DFT results

Calculations on BaSrGaTaO6 (F-43m, no. 216) with r2SCAN yield a volume of the unit cell of 508.4 Å³ and a number of formula units Z of 4.
Calculations on CrSn2O4(PO4)2 (P-1, no. 2) with r2SCAN+rVV10 yield a volume of the unit cell (34 atoms) of 477.0 Å³ and a volume per atom of 14.03 Å³.
With PBEsol, we obtain for Cd4HgSe5 (Cm, no. 8) a volume of the unit cell (20 atoms) of 567.8 Å³.
With r2SCAN+rVV10, we obtain for Ni(NH3)2Br2 (Cm, no. 8) a volume of the unit cell (22 atoms) of 265.8 Å³.
Calculations on lanthanum yttrium oxide (C2/m, no. 12) with PET-MAD-S 1.6 (machine-learned potential) yield a volume of the unit cell (Z = 4) of 300.0 Å³.
With PBEsol, we obtain for Nd3Ga3Ge2O10S3 (P-62c, no. 190) a volume of the unit cell (42 atoms) of 635.5 Å³.
Calculations on rutile SnO2 (P42/mnm) with PBEsol yield a volume of the unit cell of 73.29 Å³ and a number of atoms in the cell of 6.
With PBEsol, we obtain for Rb2ICl (P4/mmm, no. 123) a volume of the unit cell of 171.1 Å³, a number of atoms in the cell of 4 and a volume per atom of 42.76 Å³.